Computed values

La2Rh4CuSn3 (P-4m2, #115) / r2SCAN / absorption cross section per unit volume of a small sphere in water from 400 to 700 nm 19 μm²/μm³ / absorption cross section per unit volume of a small sphere in water from 700 to 1350 nm 6.1 μm²/μm³
Sc5Mg2Ni2Au (P4/mbm) / r2SCAN / absorption cross section per unit volume of a small sphere in water from 400 to 700 nm 22 μm²/μm³ / absorption cross section per unit volume of a small sphere in water from 700 to 1350 nm 6.3 μm²/μm³
ScFe4B (P6/mmm, #191) / r2SCAN / absorption cross section per unit volume of a small sphere in water from 400 to 700 nm 15 μm²/μm³ / absorption cross section per unit volume of a small sphere in water from 700 to 1350 nm 4.4 μm²/μm³
LaCu2GaAl (I-4m2, #119) / r2SCAN / absorption cross section per unit volume of a small sphere in water from 400 to 700 nm 20 μm²/μm³ / absorption cross section per unit volume of a small sphere in water from 700 to 1350 nm 6.2 μm²/μm³
Ca2YPt3 (Cmmm, #65) / r2SCAN / absorption cross section per unit volume of a small sphere in water from 400 to 700 nm 30 μm²/μm³ / absorption cross section per unit volume of a small sphere in water from 700 to 1350 nm 4.6 μm²/μm³
HfTaSi (I4/mmm) / r2SCAN / absorption cross section per unit volume of a small sphere in water from 400 to 700 nm 14 μm²/μm³ / absorption cross section per unit volume of a small sphere in water from 700 to 1350 nm 4.8 μm²/μm³
PbGaTeO6 (P-31c) / r2SCAN / absorption cross section per unit volume of a small sphere in water from 400 to 700 nm 12 μm²/μm³ / absorption cross section per unit volume of a small sphere in water from 700 to 1350 nm 9.6 μm²/μm³
BaSc2Pt9 (R-3m, #166) / r2SCAN / absorption cross section per unit volume of a small sphere in water from 400 to 700 nm 13 μm²/μm³ / absorption cross section per unit volume of a small sphere in water from 700 to 1350 nm 3.7 μm²/μm³